Simulation summary

When O vacancy in BaWTeO5F2 (P21/c) (site 4e at 0.29 0.51 0.41) is calculated with r2SCAN with HSE06 band edges (remark: further charges may be stable), the no-phonon line energy for electron trapping by the defect in charge state +1 is 2.33 eV, the lattice relaxation energy for electron capture by the +1 charge state is 1.36 eV, the average phonon energy for electron capture in charge state +1 is 47 meV, the HR factor S, lower limit (e⁻ capture, charge state +1) is 28.9, the classical barrier for nonradiative electron capture in the +1 charge state is 0.17 eV and the PL peak position for radiative electron capture by the +1 charge state is 0.96 eV.
When a Ta interstitial defect (Ta(i)) in t-zirconium oxide is calculated with r2SCAN with HSE06 band edges (remark: further charges may be stable), the zero-phonon line for hole capture in charge state +3 is 3.31 eV and the average vibrational quantum for hole capture by a center of charge +3 is 62 meV.
We ran HSE on a Ga-for-Li substitution (Ga(Li)) in ferroelectric LN (remark: further charges may be stable) and found that its zero-phonon line for hole capture in charge state +1 is 4.25 eV, its relaxation energy for hole capture in charge state +1 is 0.67 eV, its average vibrational quantum for hole capture by a center of charge +1 is 89 meV, its lower bound to the Huang-Rhys S factor for hole capture at a centre in charge state +1 is 7.5, its classical energy barrier for hole capture by multiphonon emission at charge +1 is 4.82 eV and its photoluminescence peak energy for radiative recombination of a valence-band hole with the defect in charge state +1 is 3.58 eV.
We ran r2SCAN with HSE06 band edges on a La vacancy (V(La)) in stillwellite-type LBGO (P31, trigonal) (remark: further charges may be stable) and found that its no-phonon line energy for electron trapping by the defect in charge state -2 is 3.98 eV, its lattice relaxation energy for electron capture by the -2 charge state is 1.63 eV, its average phonon energy for electron capture in charge state -2 is 103 meV, its HR factor S, lower limit (e⁻ capture, charge state -2) is 15.8, its classical barrier for nonradiative electron capture in the -2 charge state is 0.85 eV and its PL peak position for radiative electron capture by the -2 charge state is 2.35 eV.
When a vanadium-for-Mg substitution in ordered Mg0.25Zn0.75S (I-42m, tetragonal) is calculated with r2SCAN with HSE06 band edges, the zero-phonon line for hole capture in charge state 0 is 2.12 eV, the relaxation energy for hole capture in charge state 0 is 0.55 eV, the average vibrational quantum for hole capture by a center of charge 0 is 33 meV, the lower bound to the Huang-Rhys S factor for hole capture at a centre in charge state 0 is 16.7, the classical energy barrier for hole capture by multiphonon emission at charge 0 is 1.14 eV and the photoluminescence peak energy for radiative recombination of a valence-band hole with the defect in charge state 0 is 1.58 eV.
We ran r2SCAN with HSE06 band edges on a Co-for-Sc substitution (Co(Sc)) in YSc3O6 (P21/m, monoclinic) (site 2e at 0.17 0.25 0.59) and found that its no-phonon line energy for electron trapping by the defect in charge state +1 is 3.13 eV, its lattice relaxation energy for electron capture by the +1 charge state is 0.65 eV, its average phonon energy for electron capture in charge state +1 is 70 meV, its HR factor S, lower limit (e⁻ capture, charge state +1) is 9.4, its classical barrier for nonradiative electron capture in the +1 charge state is 2.35 eV and its PL peak position for radiative electron capture by the +1 charge state is 2.48 eV.
When a Ho-for-Mg substitution (Ho(Mg)) in Mg2(SeO3)F2 (Pnma, orthorhombic) is calculated with r2SCAN with HSE06 band edges, the zero-phonon line for hole capture in charge state -1 is 4.34 eV, the relaxation energy for hole capture in charge state -1 is 1.37 eV, the average vibrational quantum for hole capture by a center of charge -1 is 53 meV, the lower bound to the Huang-Rhys S factor for hole capture at a centre in charge state -1 is 26.0, the classical energy barrier for hole capture by multiphonon emission at charge -1 is 1.60 eV and the photoluminescence peak energy for radiative recombination of a valence-band hole with the defect in charge state -1 is 2.97 eV.
We ran r2SCAN with HSE06 band edges on a Fe-for-Y substitution (Fe(Y)) in pyrochlore yttrium digermanate (Fd-3m, cubic) and found that its zero-phonon line for hole capture in charge state -1 is 3.28 eV, its relaxation energy for hole capture in charge state -1 is 0.86 eV, its average vibrational quantum for hole capture by a center of charge -1 is 66 meV, its lower bound to the Huang-Rhys S factor for hole capture at a centre in charge state -1 is 13.1, its classical energy barrier for hole capture by multiphonon emission at charge -1 is 1.69 eV and its photoluminescence peak energy for radiative recombination of a valence-band hole with the defect in charge state -1 is 2.41 eV.
We ran r2SCAN+rVV10 with HSE06 band edges on interstitial H in orthorhombic SiP2 (Pbam) and found that its zero-phonon line for hole capture in charge state -1 is 1.29 eV, its relaxation energy for hole capture in charge state -1 is 0.28 eV, its average vibrational quantum for hole capture by a center of charge -1 is 58 meV, its lower bound to the Huang-Rhys S factor for hole capture at a centre in charge state -1 is 4.7, its classical energy barrier for hole capture by multiphonon emission at charge -1 is 0.93 eV and its photoluminescence peak energy for radiative recombination of a valence-band hole with the defect in charge state -1 is 1.01 eV.
When a Sb-for-Sn substitution (Sb(Sn)) in kesterite Ag2ZnSnTe4 is calculated with r2SCAN+rVV10 with HSE06 band edges, the no-phonon line energy for electron trapping by the defect in charge state +1 is 0.54 eV, the lattice relaxation energy for electron capture by the +1 charge state is 0.13 eV, the average phonon energy for electron capture in charge state +1 is 16 meV, the HR factor S, lower limit (e⁻ capture, charge state +1) is 8.1, the classical barrier for nonradiative electron capture in the +1 charge state is 0.32 eV and the PL peak position for radiative electron capture by the +1 charge state is 0.41 eV.
When a C-for-O substitution (C(O)) in coesite (silicon dioxide) (C2/c, monoclinic) (site 8f at 0.23 0.35 0.67) is calculated with r2SCAN with HSE06 band edges (remark: further charges may be stable), the zero-phonon line for hole capture in charge state -2 is 5.00 eV, the relaxation energy for hole capture in charge state -2 is 1.13 eV, the average vibrational quantum for hole capture by a center of charge -2 is 86 meV, the classical energy barrier for hole capture by multiphonon emission at charge -2 is 3.29 eV, the photoluminescence peak energy for radiative recombination of a valence-band hole with the defect in charge state -2 is 3.86 eV and the emission FWHM at 300 K for hole capture in charge state -2 is 0.76 eV.
When a vanadium-for-Sn substitution in kesterite-type copper zinc tin sulfide is calculated with r2SCAN with HSE06 band edges, the zero-phonon line for hole capture in charge state -1 is 0.81 eV, the relaxation energy for hole capture in charge state -1 is 0.07 eV, the photoluminescence peak energy for radiative recombination of a valence-band hole with the defect in charge state -1 is 0.74 eV and the emission FWHM at 300 K for hole capture in charge state -1 is 0.15 eV.
When an O vacancy (V(O)) in lead zirconate titanate 50/50 (Pb2ZrTiO6) (I4mm, tetragonal) (site 2a at 0 0 0.45) is calculated with r2SCAN with HSE06 band edges (remark: further charges may be stable), the zero-phonon line for hole capture in charge state 0 is 2.66 eV, the relaxation energy for hole capture in charge state 0 is 0.79 eV, the average vibrational quantum for hole capture by a center of charge 0 is 40 meV, the classical energy barrier for hole capture by multiphonon emission at charge 0 is 1.12 eV, the photoluminescence peak energy for radiative recombination of a valence-band hole with the defect in charge state 0 is 1.88 eV and the emission FWHM at 300 K for hole capture in charge state 0 is 0.52 eV.
When Cd vacancy in RbCdCl3 (Pnma) is calculated with r2SCAN+rVV10 with HSE06 band edges, the no-phonon line energy for electron trapping by the defect in charge state -1 is 2.33 eV, the lattice relaxation energy for electron capture by the -1 charge state is 1.54 eV, the average phonon energy for electron capture in charge state -1 is 24 meV, the HR factor S, lower limit (e⁻ capture, charge state -1) is 65.2, the classical barrier for nonradiative electron capture in the -1 charge state is 0.10 eV and the PL peak position for radiative electron capture by the -1 charge state is 0.79 eV.
We ran r2SCAN with HSE06 band edges on interstitial O (O(i)) in Y3O4Br (Cmcm, orthorhombic) (remark: further charges may be stable) and found that its zero-phonon line for hole capture in charge state -1 is 2.93 eV and its relaxation energy for hole capture in charge state -1 is 2.49 eV.
We ran r2SCAN with HSE06 band edges on Zn on Si's site in alpha-Si3N4 (P31c) (site 6c at 0.09 0.83 0.29) (remark: further charges may be stable) and found that its no-phonon line energy for electron trapping by the defect in charge state -1 is 4.17 eV, its lattice relaxation energy for electron capture by the -1 charge state is 0.77 eV, its average phonon energy for electron capture in charge state -1 is 96 meV, its HR factor S, lower limit (e⁻ capture, charge state -1) is 8.0, its classical barrier for nonradiative electron capture in the -1 charge state is 3.76 eV and its PL peak position for radiative electron capture by the -1 charge state is 3.40 eV.